DFT results

P-type transport in chalcopyrite In$_{0.5}$Ga$_{0.5}$As was studied in HSE06+SOC, where its peak relaxation-time-normalized power factor at 300 K with S at least 100 μV K⁻¹ in absolute value equals 5.5 ×10¹⁰ W/(m K² s) and its peak relaxation-time-normalized power factor at 600 K with S at least 100 μV K⁻¹ in absolute value equals 24 ×10¹⁰ W/(m K² s).
Y$_{3}$CoNi (C2/m) was studied in r²SCAN, where its nearest-neighbour bond length d(Co–Ni) equals 2.58 Å, its shortest Ni–Ni distance equals 2.58 Å, its nearest-neighbour bond length d(Y–Co) equals 2.80 Å and its nearest-neighbour bond length d(Y–Ni) equals 2.80 Å.
Within r²SCAN, Ag$_{2}$MgGeS$_{4}$ (I-42m) is found to have a calculated energy band gap of 1.3 eV.
Within r²SCAN+rVV10, Y$_{6}$InAs$_{2}$Se$_{3}$ (C2/m) is found to have a D(E$_{F}$) of 0.28 per eV per atom.